Simulation summary

r2SCAN meta-GGA gives orthorhombic Bi2O3 [Pbcn, No. 60] an average electron effective mass of 0.56 mₑ.

r2SCAN meta-GGA gives cubic CuIrCoTa [F-43m, No. 216] an E_f of -0.26 eV atom⁻¹.

r2SCAN meta-GGA gives monoclinic SnAgY2 [P21/m, No. 11] an electric field gradient Vzz at Ag of 12.7 ×10²¹ V/m², an asymmetry parameter of the electric field gradient at Ag of 0.46, an electric field gradient Vzz at Sn of -1.15 ×10²¹ V/m² and an asymmetry parameter of the electric field gradient at Sn of 0.42.

r2SCAN meta-GGA gives trigonal Sn6STe5 [P-3m1, No. 164] (under biaxial strain of -1.5% in the (10-10) plane) a lowest optical-branch frequency at the BZ center (negative for an imaginary mode) of -70.70 cm⁻¹.